Calculated properties

DFT (LDA) predicts that B2 cobalt aluminide has a unit cell volume (Z = 1) of 21.92 Å³.

DFT-PBEsol gives cubic AuCu4Ag (F-43m, no. 216) a unit cell volume of 317.4 Å³ and a number of atoms in the cell of 24.